First-principles data

K3O8Si2U (P-3m1) / r2SCAN+U / field gradient Vzz (Si): -4.05 ×10²¹ V/m² / field gradient's asymmetry (Si): 0.00
AlCOY (P6_3mc) / MACE-MPA-0+D3(BJ) (machine-learned potential) (remark: without LO-TO splitting) / top optical phonon: 677 cm⁻¹